triclinic ZnScAlSe3Te in P1 was studied in PET-OMAD-S (machine-learned potential), where its cell volume V (Z = 1) equals 186.6 Å³.

orthorhombic Fe-Ga compound FeGa in Cmcm was studied in LDA (remark: not the ground state), where its cell volume V (8 atoms) equals 95.54 Å³.

Within r²SCAN+rVV10, trigonal Ti2S2SeTe in P3m1 is found to have a cell volume V of 131.2 Å³ and a number of formula units Z of 1.

Within SevenNet-0 (machine-learned potential), Sc2Sn2O7 in C2/m is found to have a cell volume V (22 atoms) of 328.4 Å³.